Simulation summary

Compound; Symmetry; Method; Result
Ag5 Ba1; P6/mmm; DFT-r2SCAN; "unit cell volume 136.3 Å³; number of atoms in the cell 6; volume per atom 22.71 Å³"
Ce4 Ge3 Mn4 Si1; I4mm; HISS; "unit cell volume 452.8 Å³; number of atoms in the cell 24"
Ir2PtCu; P4/mmm; DFT-PBEsol; "unit cell volume 54.80 Å³; number of atoms in the cell 4"
Ag2 Al2 S3 Se1; C2; MACE-MPA-0 (machine-learned potential); "unit cell volume 362.7 Å³; number of formula units Z 2"
orthorhombic sodium manganese dioxide; -; r2SCAN+U; unit cell volume (Z = 2) 86.24 Å³
Nb1 O10 P2 Sb1; P4mm; DFT-PBEsol; "unit cell volume 164.1 Å³; number of atoms in the cell 14"
Mg2Pb2SnS5; R3m; DFT-r2SCAN; unit cell volume (hexagonal axes, Z = 3) 678.8 Å³
FeV2O4; Fd-3m; DFT-HSE06; unit cell volume (56 atoms) 607.0 Å³
hafnium disulfide; I4/m; DFT-r2SCAN; "unit cell volume 631.7 Å³; number of atoms in the cell 24"
Ag8In3; C2/m; DFT-PBEsol; unit cell volume (22 atoms) 393.0 Å³
As1 Be1 Ge1 P1; R3m; DFT-PBEsol; "unit cell volume (hexagonal axes, Z = 3) 221.5 Å³; volume per atom 18.46 Å³"
Mo3 N4 W1; C2/m; PET-OMat-S (machine-learned potential); "unit cell volume 161.3 Å³; number of formula units Z 2; volume per atom 10.08 Å³"
bismuth antimonide; Pm-3m; DFT-PBE; "unit cell volume 58.91 Å³; number of formula units Z 1"
anatase titanium dioxide; I4_1/amd; SevenNet-l3i5+D3(BJ) (machine-learned potential); "unit cell volume 138.1 Å³; number of formula units Z 4; volume per atom 11.51 Å³"
Ru1 Se1 Te1; Pmn2_1; DFT-r2SCAN; "unit cell volume 124.5 Å³; number of formula units Z 2"
tetragonal TlInSe2; I4/mcm; r2SCAN+rVV10; unit cell volume (16 atoms) 445.6 Å³
Ti4Co7Ni; P2/m; HSE03; unit cell volume (12 atoms) 141.4 Å³
In1 Mo3 Se3; P6_3/m; DFT-r2SCAN; "unit cell volume (Z = 2) 318.6 Å³; volume per atom 22.76 Å³"
Al1 Cd1 Pt2; P4/mmm; PBEsol+SOC; "unit cell volume 61.79 Å³; number of atoms in the cell 4"
Al1 Mo3 Nb3 Ta1; R3; MACE-MPA-0 (machine-learned potential); unit cell volume (hexagonal axes, Z = 3) 407.9 Å³
Cu5 Fe1 Ga4 O13 Sc2; P-6m2; r2SCAN+U; "unit cell volume 287.8 Å³; number of atoms in the cell 25"
K2PdCu2Cl8; C2/m; DFT-r2SCAN; unit cell volume (26 atoms) 636.9 Å³
In2 O4 Si1; Fd-3m; DFT-r2SCAN; "unit cell volume 709.5 Å³; number of formula units Z 8; volume per atom 12.67 Å³"
Sn2Pb3Se2Te3; R3m; PET-OMat-S (machine-learned potential); unit cell volume (hexagonal axes, Z = 3) 968.7 Å³
C1 Hf1 N4 Ti4; R3m; GFN1-xTB (tight binding); "unit cell volume (hexagonal axes) 285.8 Å³; number of formula units Z 3"
LaPdSn; Pnma; r2SCAN+rVV10; "unit cell volume 290.4 Å³; number of atoms in the cell 12; volume per atom 24.20 Å³"
Ge2 Si3; R-3m; MACE-MPA-0 (machine-learned potential); "unit cell volume (hexagonal axes) 643.3 Å³; number of formula units Z 6"
Ag3 Cu7; C2/m; PET-MAD-S 1.6 (machine-learned potential); unit cell volume (Z = 2) 265.8 Å³
Al1 Ga3 Ge2 La2 Pd2; C2; SevenNet-0 (machine-learned potential); "unit cell volume 404.3 Å³; number of formula units Z 2"
Al1 Ga1 In1 Sc1 Se6; R3; DFT-PBE; "unit cell volume (hexagonal axes, 30 atoms) 712.8 Å³; volume per atom 23.76 Å³"
strontium hexaboride; Pm-3m; DFT-PBEsol; "unit cell volume 72.79 Å³; number of atoms in the cell 7"
C3 N1 Ti2 V2; R-3m; MACE-MPA-0 (machine-learned potential); "unit cell volume (hexagonal axes) 226.3 Å³; number of formula units Z 3"